C<sub>7</sub>H<sub>3</sub>NO<sub>4</sub>Zn (space group Pna2<sub>1</sub>, No. 33) was studied in r2SCAN+rVV10, where its field gradient Vzz (Zn) equals -2.21 ×10²¹ V/m², its field gradient's asymmetry (Zn) equals 0.53, its quadrupole coupling size (Zn) equals 6.51 MHz, its highest NQR line (Zn) equals 1.86 MHz, its field gradient Vzz (N) equals -6.42 ×10²¹ V/m² and its field gradient's asymmetry (N) equals 0.11. Na<sub>7</sub>O<sub>6</sub>P (space group Ibam, No. 72) was studied in DFT (r2SCAN), where its field gradient Vzz (P) equals 0.93 ×10²¹ V/m² and its field gradient's asymmetry (P) equals 0.22. Within DFT (r2SCAN), RhNiCoTa (space group Pmmm, No. 47) is found to have a field gradient Vzz (Ta) of 2.86 ×10²¹ V/m², a field gradient's asymmetry (Ta) of 0.23, a quadrupole coupling size (Ta) of 219 MHz, a highest NQR line (Ta) of 46.8 MHz, a field gradient Vzz (Co) of 3.44 ×10²¹ V/m² and a field gradient's asymmetry (Co) of 0.63. Within DFT (r2SCAN), NbAgS<sub>3</sub> (space group Cmcm, No. 63) is found to have a field gradient Vzz (Ag) of -15.9 ×10²¹ V/m², a field gradient's asymmetry (Ag) of 0.21, a field gradient Vzz (Nb) of 3.67 ×10²¹ V/m², a field gradient's asymmetry (Nb) of 0.95, a quadrupole coupling size (Nb) of 28.4 MHz and a highest NQR line (Nb) of 4.37 MHz. Within DFT (r2SCAN), HfGd<sub>2</sub>S<sub>5</sub> (space group Pnma, No. 62) is found to have a field gradient Vzz (Gd) of 7.74 ×10²¹ V/m², a field gradient's asymmetry (Gd) of 0.57, a quadrupole coupling size (Gd) of 238 MHz, a highest NQR line (Gd) of 125 MHz, a field gradient Vzz (Hf) of -11.5 ×10²¹ V/m² and a field gradient's asymmetry (Hf) of 0.70. Within DFT (r2SCAN), Pd14CuSn (space group Amm2) is found to have a field gradient Vzz (Cu) of 3.41 ×10²¹ V/m², a field gradient's asymmetry (Cu) of 0.07, a quadrupole coupling size (Cu) of 18.1 MHz, a highest NQR line (Cu) of 9.07 MHz, a field gradient Vzz (Sn) of 3.82 ×10²¹ V/m² and a field gradient's asymmetry (Sn) of 0.83. Y4Co2Zn3 (space group P2/m) was studied in DFT (r2SCAN), where its field gradient Vzz (Co) equals 3.96 ×10²¹ V/m², its field gradient's asymmetry (Co) equals 0.73, its quadrupole coupling size (Co) equals 40.2 MHz and its highest NQR line (Co) equals 8.13 MHz. Within DFT (r2SCAN), TaMn3Rh4 (space group P4/mmm) is found to have a field gradient Vzz (Ta) of -0.01 ×10²¹ V/m², a field gradient Vzz (Rh) of 3.10 ×10²¹ V/m² and a field gradient's asymmetry (Rh) of 0.78. Within r2SCAN+U, Na<sub>2</sub>CoH<sub>2</sub>P<sub>2</sub>O<sub>6</sub> (space group P2<sub>1</sub>2<sub>1</sub>2<sub>1</sub>, No. 19) is found to have a field gradient Vzz (Co) of 8.93 ×10²¹ V/m², a field gradient's asymmetry (Co) of 0.62, a quadrupole coupling size (Co) of 90.7 MHz and a highest NQR line (Co) of 18.6 MHz. Within DFT (r2SCAN), Sr2RuTaO6 (space group C2/m) is found to have a field gradient Vzz (Sr) of -1.66 ×10²¹ V/m², a field gradient's asymmetry (Sr) of 0.62, a quadrupole coupling size (Sr) of 12.2 MHz, a highest NQR line (Sr) of 1.97 MHz, a field gradient Vzz (Ru) of -8.78 ×10²¹ V/m² and a field gradient's asymmetry (Ru) of 0.40. Li2BeGeSe4 (space group I-4) was studied in DFT (r2SCAN), where its field gradient Vzz (Be) equals 0.044 ×10²¹ V/m², its field gradient's asymmetry (Be) equals 0.00, its quadrupole coupling size (Be) equals 0.057 MHz, its highest NQR line (Be) equals 0.028 MHz, its field gradient Vzz (Ge) equals 0.17 ×10²¹ V/m² and its field gradient's asymmetry (Ge) equals 0.00. SnCaSr (space group P6<sub>3</sub>/mmc, No. 194) was studied in DFT (r2SCAN), where its field gradient Vzz (Sr) equals -0.41 ×10²¹ V/m², its field gradient's asymmetry (Sr) equals 0.00, its quadrupole coupling size (Sr) equals 3.01 MHz, its highest NQR line (Sr) equals 0.501 MHz, its field gradient Vzz (Ca) equals 2.55 ×10²¹ V/m² and its field gradient's asymmetry (Ca) equals 0.00. Within DFT (r2SCAN), Sr2Ir3PdSi4 (space group P-4m2) is found to have a field gradient Vzz (Sr) of 3.11 ×10²¹ V/m², a field gradient's asymmetry (Sr) of 0.43, a quadrupole coupling size (Sr) of 23.0 MHz, a highest NQR line (Sr) of 3.77 MHz, a field gradient Vzz (Pd) of 8.26 ×10²¹ V/m² and a field gradient's asymmetry (Pd) of 0.00. Within r2SCAN+rVV10, C18H15NO3 (space group P-1) is found to have a field gradient Vzz (N) of 4.32 ×10²¹ V/m², a field gradient's asymmetry (N) of 0.84, a quadrupole coupling size (N) of 2.13 MHz and a highest NQR line (N) of 2.05 MHz. Within DFT (r2SCAN), Ru<sub>3</sub>VY<sub>2</sub> (space group Cmmm, No. 65) is found to have a field gradient Vzz (V) of -0.82 ×10²¹ V/m², a field gradient's asymmetry (V) of 0.59, a quadrupole coupling size (V) of 1.03 MHz and a highest NQR line (V) of 0.212 MHz. Within r2SCAN+rVV10, Tb<sub>2</sub>SrSe<sub>4</sub> (space group Pnma, No. 62) is found to have a field gradient Vzz (Sr) of 0.45 ×10²¹ V/m², a field gradient's asymmetry (Sr) of 0.66, a quadrupole coupling size (Sr) of 3.34 MHz and a highest NQR line (Sr) of 0.537 MHz. Within r2SCAN+U, Mn<sub>2</sub>BaF<sub>6</sub> (space group P-31m, No. 162) is found to have a field gradient Vzz (Ba) of -3.84 ×10²¹ V/m², a field gradient's asymmetry (Ba) of 0.00, a quadrupole coupling size (Ba) of 21.9 MHz, a highest NQR line (Ba) of 11.0 MHz, a field gradient Vzz (Mn) of 0.90 ×10²¹ V/m² and a field gradient's asymmetry (Mn) of 0.00. C<sub>14</sub>H<sub>12</sub>Ag<sub>2</sub>N<sub>2</sub>O<sub>4</sub> (space group C2/c, No. 15) was studied in r2SCAN+rVV10, where its field gradient Vzz (Ag) equals 15.6 ×10²¹ V/m², its field gradient's asymmetry (Ag) equals 0.66, its field gradient Vzz (N) equals -7.95 ×10²¹ V/m², its field gradient's asymmetry (N) equals 0.39, its quadrupole coupling size (N) equals 3.93 MHz and its highest NQR line (N) equals 3.33 MHz. Within r2SCAN+U, trigonal TlCeCdBr6 (space group P-31c, trigonal) is found to have a field gradient Vzz (Tl) of -1.28 ×10²¹ V/m², a field gradient's asymmetry (Tl) of 0.00, a field gradient Vzz (Cd) of -0.54 ×10²¹ V/m², a field gradient's asymmetry (Cd) of 0.00, a field gradient Vzz (Br) of -12.6 ×10²¹ V/m² and a field gradient's asymmetry (Br) of 0.84. Within DFT (r2SCAN), ordered NaIn<sub>0.5</sub>Al<sub>0.5</sub>F<sub>3</sub> (space group R3, No. 146) is found to have a field gradient Vzz (In) of 2.94 ×10²¹ V/m², a field gradient's asymmetry (In) of 0.00, a quadrupole coupling size (In) of 54.8 MHz, a highest NQR line (In) of 9.13 MHz, a field gradient Vzz (Al) of 0.25 ×10²¹ V/m² and a field gradient's asymmetry (Al) of 0.00. Within DFT (r2SCAN), Sn<sub>2</sub>PtPd<sub>5</sub> (space group Pbam, No. 55) is found to have a field gradient Vzz (Sn) of 0.20 ×10²¹ V/m² and a field gradient's asymmetry (Sn) of 0.39. PtNi<sub>2</sub>Ti<sub>2</sub> (space group P4/mbm, No. 127) was studied in DFT (r2SCAN), where its field gradient Vzz (Ti) equals -1.59 ×10²¹ V/m², its field gradient's asymmetry (Ti) equals 0.23, its quadrupole coupling size (Ti) equals 9.49 MHz, its highest NQR line (Ti) equals 2.02 MHz, its field gradient Vzz (Ni) equals 8.15 ×10²¹ V/m² and its field gradient's asymmetry (Ni) equals 0.14. AuKS (space group Cmcm, No. 63) was studied in r2SCAN+rVV10, where its field gradient Vzz (K) equals -2.45 ×10²¹ V/m², its field gradient's asymmetry (K) equals 0.93, its quadrupole coupling size (K) equals 3.57 MHz, its highest NQR line (K) equals 2.03 MHz, its field gradient Vzz (S) equals -12.1 ×10²¹ V/m² and its field gradient's asymmetry (S) equals 0.15. Within DFT (r2SCAN), Cu2SiTe2Se (space group Cmc21) is found to have a field gradient Vzz (Te) of 45.1 ×10²¹ V/m², a field gradient's asymmetry (Te) of 0.05, a field gradient Vzz (Se) of -26.0 ×10²¹ V/m² and a field gradient's asymmetry (Se) of 0.75.